First-principles data

crystal & space group & system & method & computed E$_{gap}$ [eV] \\
\hline
Pb$_{2}$HfTaO$_{6}$ & P4/mmm & (001) plane strained biaxially by +0.5% & PBE & 0.0 \\
AuCu3-type YPt$_{3}$ & - & - & optB88-vdW & 0.0 \\